Simulation summary

r²SCAN+rVV10 run on SiTe in P-3m1 finished: ⟨V_Bader⟩(Si) = 16.0 Å³, ⟨V_Bader⟩(Te) = 35.6 Å³